DFT results

Crystal	Space group	Method	Result
Ba$_{2}$Zn$_{3}$Ge$_{5}$	No. 72	DFT-r2SCAN	ω$_{p}$ 4.08 eV; v$_{F}$,rms 7.24 ×10⁵ m/s; ρ$_{0}$ × λ 22.9 ×10⁻¹⁶ Ω m²; ω$_{p}$,min 1.78 eV; largest principal plasma frequency 5.16 eV; resistivity–mean free path product along the best axis 14.6 ×10⁻¹⁶ Ω m²
La$_{2}$PdCuAs$_{2}$O$_{2}$	No. 115	DFT-r2SCAN	ω$_{p}$ 3.53 eV; v$_{F}$,rms 4.92 ×10⁵ m/s; ρ$_{0}$ × λ 20.4 ×10⁻¹⁶ Ω m²; ω$_{p}$,min 0.63 eV; largest principal plasma frequency 4.30 eV; resistivity–mean free path product along the best axis 13.8 ×10⁻¹⁶ Ω m²
ZrPdAgZn	No. 216	DFT-r2SCAN	ω$_{p}$ 4.58 eV; v$_{F}$,rms 4.44 ×10⁵ m/s; ρ$_{0}$ × λ 11.2 ×10⁻¹⁶ Ω m²
Sc$_{2}$Cr$_{4}$Ge$_{3}$C$_{3}$	No. 15	DFT-r2SCAN	ω$_{p}$ 2.30 eV; v$_{F}$,rms 2.93 ×10⁵ m/s; ρ$_{0}$ × λ 29.7 ×10⁻¹⁶ Ω m²; ω$_{p}$,min 1.17 eV; largest principal plasma frequency 2.79 eV; resistivity–mean free path product along the best axis 21.5 ×10⁻¹⁶ Ω m²
ZrAuGaAl	No. 47	DFT-r2SCAN	ω$_{p}$ 5.12 eV; v$_{F}$,rms 6.75 ×10⁵ m/s; ρ$_{0}$ × λ 13.8 ×10⁻¹⁶ Ω m²; ω$_{p}$,min 4.75 eV; largest principal plasma frequency 5.54 eV; resistivity–mean free path product along the best axis 11.4 ×10⁻¹⁶ Ω m²
TiPd$_{6}$Sn	No. 123	DFT-r2SCAN	ω$_{p}$ 2.88 eV; v$_{F}$,rms 4.62 ×10⁵ m/s; ρ$_{0}$ × λ 28.7 ×10⁻¹⁶ Ω m²; ω$_{p}$,min 2.85 eV; largest principal plasma frequency 2.89 eV; resistivity–mean free path product along the best axis 28.5 ×10⁻¹⁶ Ω m²
Hf$_{5}$Rh$_{2}$In$_{4}$	No. 55	DFT-r2SCAN	ω$_{p}$ 2.66 eV; v$_{F}$,rms 4.91 ×10⁵ m/s; ρ$_{0}$ × λ 36.2 ×10⁻¹⁶ Ω m²; ω$_{p}$,min 0.98 eV; largest principal plasma frequency 4.24 eV; resistivity–mean free path product along the best axis 14.9 ×10⁻¹⁶ Ω m²
Mn$_{2}$Co$_{4}$Ga$_{2}$C	No. 139	DFT-r2SCAN	ω$_{p}$ 3.35 eV; v$_{F}$,rms 5.03 ×10⁵ m/s; ρ$_{0}$ × λ 23.6 ×10⁻¹⁶ Ω m²; ω$_{p}$,min 3.19 eV; largest principal plasma frequency 3.43 eV; resistivity–mean free path product along the best axis 23.4 ×10⁻¹⁶ Ω m²